First-principles data

C<sub>3</sub>Ge<sub>2</sub> in C2/m, No. 12 | r²SCAN | volume of the conventional unit cell 217.0 Å³ | number of formula units Z 4 | volume per atom 10.85 Å³
AlGa<sub>2</sub>N<sub>2</sub>Sb in Cm, No. 8 | HISS+SOC | unit-cell volume (Z = 2) 177.6 Å³
In2CdS4 in Fd-3m | revTPSS | cell volume V (56 atoms) 1313 Å³ | volume per atom 23.45 Å³
BaCa<sub>3</sub>O<sub>4</sub> in Cmmm, No. 65 | SCAN+rVV10 | unit cell volume 249.7 Å³ | number of formula units Z 2